Computed values

Within DFT-LDA, tetragonal Y₂Sc₂CSn₂ (I4/mmm) is found to have a volume of the unit cell (14 atoms) of 302.5 Å³ and a volume per atom of 21.61 Å³.

Within rev-vdW-DF2, monoclinic PbGe₃Te₄ (Pm) is found to have a volume of the unit cell of 236.0 Å³ and a number of formula units Z of 1.

Within r²SCAN, Ruddlesden–Popper Cd₂Cs₃Cl₇ is found to have a volume of the unit cell (Z = 2) of 764.2 Å³.

Within GGA-PBEsol, wurtzite GaAs (P63mc) is found to have a volume of the unit cell of 90.55 Å³ and a number of atoms in the cell of 4.

orthorhombic Ca₂CdAsBi (Cmc2₁) was studied in DFT-LDA, where its volume of the unit cell equals 534.1 Å³ and its number of formula units Z equals 4.

Within GGA-PBEsol, trigonal Mg₅CdSe₆ (P3m1) is found to have a volume of the unit cell of 318.0 Å³ and a number of formula units Z of 1.

Within GGA-PBEsol, rhombohedral W₂Ba₃O₉ (R3̄c) is found to have a volume of the unit cell (hexagonal axes, Z = 6) of 1217 Å³.

trigonal Al₆PAs₅ (P3m1) was studied in GFN1-xTB (tight binding), where its volume of the unit cell equals 259.1 Å³, its number of formula units Z equals 1 and its volume per atom equals 21.59 Å³.

monoclinic Fe₄Cs₆O₉ (C2) was studied in r²SCAN+rVV10, where its volume of the unit cell equals 773.3 Å³, its number of formula units Z equals 2 and its volume per atom equals 20.35 Å³.

CaAg6Pb2 (P4/mmm) was studied in DFT-LDA, where its volume of the unit cell equals 186.0 Å³, its number of formula units Z equals 1 and its volume per atom equals 20.67 Å³.

monoclinic LaBaTeS (C2/m) was studied in r²SCAN, where its volume of the unit cell equals 531.2 Å³ and its number of formula units Z equals 4.

CuAu-ordered AlGaN2 (P-4m2) was studied in revPBE, where its volume of the unit cell equals 46.37 Å³ and its number of formula units Z equals 1.

Within r²SCAN+U, Cu2NiTeO6 (I212121) is found to have a volume of the unit cell (Z = 8) of 871.2 Å³.

Within r²SCAN, rhombohedral In₃Ag₃Mg (R3̄) is found to have a volume of the unit cell (hexagonal axes) of 932.0 Å³ and a number of atoms in the cell of 42.

Within r²SCAN+rVV10, rhombohedral In₂B₃NAs₄ (R3m) is found to have a volume of the unit cell (hexagonal axes, Z = 3) of 485.1 Å³.

cubic AlN (Fm3̄m) was studied in r²SCAN+D3(BJ), where its volume of the unit cell equals 64.87 Å³ and its number of formula units Z equals 4.

rhombohedral AlSbTe₃ (R3m) was studied in PBE+D3(BJ), where its volume of the unit cell (hexagonal axes) equals 430.2 Å³ and its number of formula units Z equals 3.

Within RPBE, MgHgO2 (P3m1) is found to have a volume of the unit cell of 62.13 Å³ and a number of formula units Z of 1.

rhombohedral Al₄PtPd₃ (R3) was studied in r²SCAN, where its volume of the unit cell (hexagonal axes, Z = 3) equals 345.8 Å³.

Within rev-vdW-DF2, trigonal PoTeSe (P3̄m1) is found to have a volume of the unit cell (Z = 2) of 190.9 Å³.

Within GGA-PBEsol, TaMoCo6 (I4mm) is found to have a volume of the unit cell of 181.6 Å³ and a number of atoms in the cell of 16.

rhombohedral Al₅Nb (R32) was studied in HSE, where its volume of the unit cell (hexagonal axes, Z = 3) equals 291.0 Å³.

orthorhombic In₁₀Rh₂ZrCa (Pmmm) was studied in PET-MAD-S 1.6 (machine-learned potential), where its volume of the unit cell (Z = 1) equals 312.6 Å³.

Within DFT-LDA, monoclinic HfWZr₂Si₄ (Pm) is found to have a volume of the unit cell of 127.6 Å³ and a number of atoms in the cell of 8.

Within PET-OMat-S (machine-learned potential), monoclinic In₂Cu₂SeS₃ (C2) is found to have a volume of the unit cell of 361.2 Å³, a number of formula units Z of 2 and a volume per atom of 22.57 Å³.

Within RPBE, Au4Cu (R-3m) is found to have a volume of the unit cell (hexagonal axes, Z = 3) of 265.2 Å³.

orthorhombic NbMo₃Se₈ (Pmm2) was studied in PBE+D3(BJ), where its volume of the unit cell (Z = 1) equals 239.1 Å³.

ZrRhPdCu (Pmmm) was studied in HSE, where its volume of the unit cell (Z = 1) equals 60.16 Å³.

Within r²SCAN, La6Ru3Te (P21/m) is found to have a volume of the unit cell (20 atoms) of 599.4 Å³.

orthorhombic Lu₇CsSe₁₁ (Cmce) was studied in HSE, where its volume of the unit cell (Z = 8) equals 4405 Å³.

CsLi4Cl5 (P-4m2) was studied in r²SCAN+rVV10, where its volume of the unit cell equals 228.1 Å³, its number of formula units Z equals 1 and its volume per atom equals 22.81 Å³.

Within r²SCAN, CsRb2Ta(O2)4 (I-42m) is found to have a volume of the unit cell (Z = 2) of 424.3 Å³.